* Mn2Fe3 (space group Fmmm), at 6 GPa: PET-OMat-S (machine-learned potential) lowest optical phonon frequency at Γ (imaginary shown as negative) 53.60 cm^-1
* PdAu2Sn4 (space group R-3m), +3% uniaxial strain along [0001]: r²SCAN lowest optical phonon frequency at Γ (imaginary shown as negative) 22.82 cm^-1
* GaScIn2N4 (space group Cm), +2% biaxial strain in the (100) plane: r²SCAN lowest optical phonon frequency at Γ (imaginary shown as negative) 25.73 cm^-1
* LaZrTaO6 (space group P-31c), on the lattice of LaTiTaO6: r²SCAN+D3(BJ)-ATM lowest optical phonon frequency at Γ (imaginary shown as negative) 57.14 cm^-1, orientationally averaged electronic relative permittivity ε_r,∞ 4.232, isotropically averaged refractive index n(λ → ∞) 2.057, birefringence Δn (n_e − n_o) -0.124
* TaIrRhZn (space group I-4m2), +0.75% uniaxial strain along [001]: PET-OMat-S (machine-learned potential) lowest optical phonon frequency at Γ (imaginary shown as negative) 120.3 cm^-1
* Be4S3O (space group P-43m), on the lattice of Be4Se3O: GGA-PBEsol lowest optical phonon frequency at Γ (imaginary shown as negative) 177.5 cm^-1, orientationally averaged electronic relative permittivity ε_r,∞ 5.038, isotropically averaged refractive index n(λ → ∞) 2.245, birefringence Δn (n_e − n_o) 0.000
* NiSn4 (space group I4/mmm), -1.2% biaxial strain in the (001) plane: MACE-MPA-0 (machine-learned potential) lowest optical phonon frequency at Γ (imaginary shown as negative) 26.43 cm^-1
* RbNaMg2As2 (space group P4mm), on the lattice of KNaMg2As2: r²SCAN+D4 lowest optical phonon frequency at Γ (imaginary shown as negative) 86.72 cm^-1, orientationally averaged electronic relative permittivity ε_r,∞ 6.356, isotropically averaged refractive index n(λ → ∞) 2.521
* Mg3Cd3Se2Te4 (space group P3m1), +0.5% biaxial strain in the (0001) plane: GGA-PBEsol lowest optical phonon frequency at Γ (imaginary shown as negative) 20.31 cm^-1
* ZrSiC2 (space group P63mc): vdW-DF2 lowest optical phonon frequency at Γ (imaginary shown as negative) 43.32 cm^-1
* Ca6Ge2O (space group Fm-3m): SG4 lowest optical phonon frequency at Γ (imaginary shown as negative) -69.69 cm^-1
* CoCuAl5 (space group Cm): EAM (force field) lowest optical phonon frequency at Γ (imaginary shown as negative) 105.1 cm^-1
* YRhAu2 (space group I4/mmm): MACE-MPA-0 (machine-learned potential) lowest optical phonon frequency at Γ (imaginary shown as negative) 76.84 cm^-1
* TaNiCuAl (space group F-43m): GGA-PBEsol lowest optical phonon frequency at Γ (imaginary shown as negative) 145.4 cm^-1
* TiGaAl2 (space group I4/mmm): HSE06 lowest optical phonon frequency at Γ (imaginary shown as negative) 143.4 cm^-1
* Na2AcLuS4 (space group P2/m): GGA-PBEsol lowest optical phonon frequency at Γ (imaginary shown as negative) 52.45 cm^-1, orientationally averaged electronic relative permittivity ε_r,∞ 5.287, isotropically averaged refractive index n(λ → ∞) 2.299
* Ga4N2PAs (space group R3m), on the lattice of Al4N2PAs: r²SCAN lowest optical phonon frequency at Γ (imaginary shown as negative) 55.89 cm^-1
* perovskite YScO3: r²SCAN+D3(BJ) lowest optical phonon frequency at Γ (imaginary shown as negative) 95.87 cm^-1, orientationally averaged electronic relative permittivity ε_r,∞ 4.349, isotropically averaged refractive index n(λ → ∞) 2.086
* CsCaLaCl6 (space group P312), on the lattice of CsCaLaBr6: GGA-PBEsol lowest optical phonon frequency at Γ (imaginary shown as negative) 22.04 cm^-1, orientationally averaged electronic relative permittivity ε_r,∞ 2.332, isotropically averaged refractive index n(λ → ∞) 1.527, birefringence Δn (n_e − n_o) -0.082
* KRhS2 (space group P-3m1): PET-OMat-S (machine-learned potential) lowest optical phonon frequency at Γ (imaginary shown as negative) 97.49 cm^-1, Tr(κ_L)/3 at 300 K 12.95 W/mK, 300 K lattice thermal conductivity (LTC) transverse to the c axis 17.38 W/mK, lattice thermal conductivity κ_L along c at 300 K 4.097 W/mK, isotopically pure lattice thermal conductivity κ_pure at 300 K, averaged over x, y and z 13.17 W/mK
* Ta2WTi (space group Fm-3m): HSE06 lowest optical phonon frequency at Γ (imaginary shown as negative) 111.2 cm^-1
* Ga3AlBSb5 (space group R3m): GGA-PBEsol lowest optical phonon frequency at Γ (imaginary shown as negative) 33.30 cm^-1
* Sc3CuAl2 (space group P4/mmm): SevenNet-l3i5 (machine-learned potential) lowest optical phonon frequency at Γ (imaginary shown as negative) 94.80 cm^-1
* KPH2 (space group Imm2): GGA-PBEsol lowest optical phonon frequency at Γ (imaginary shown as negative) 103.5 cm^-1, orientationally averaged electronic relative permittivity ε_r,∞ 3.467, isotropically averaged refractive index n(λ → ∞) 1.862
* NbCoGa2 (space group P4/mmm): HSE06 lowest optical phonon frequency at Γ (imaginary shown as negative) 113.9 cm^-1
* ZrRuTe (space group F-43m), +1.6% uniaxial strain along [111]: GGA-PBEsol lowest optical phonon frequency at Γ (imaginary shown as negative) 179.9 cm^-1
* Au5Zn4Ge (space group P4/mmm): GGA-PBEsol lowest optical phonon frequency at Γ (imaginary shown as negative) 30.43 cm^-1
* zincblende SiGe, +2.4% biaxial strain in the (110) plane: Tersoff (force field) lowest optical phonon frequency at Γ (imaginary shown as negative) 418.5 cm^-1
* LaEuPo2 (space group P4/mmm): HSEsol lowest optical phonon frequency at Γ (imaginary shown as negative) 38.81 cm^-1
* NiSnO3 (space group R3c): HSE06 (remark: not the ground state) lowest optical phonon frequency at Γ (imaginary shown as negative) 167.8 cm^-1
* V6Mn4CoPd (space group I4/mmm): PET-OMat-S (machine-learned potential) lowest optical phonon frequency at Γ (imaginary shown as negative) 93.47 cm^-1
* Na2HgSiTe4 (space group I-42m): vdW-DF3-opt2 lowest optical phonon frequency at Γ (imaginary shown as negative) 19.54 cm^-1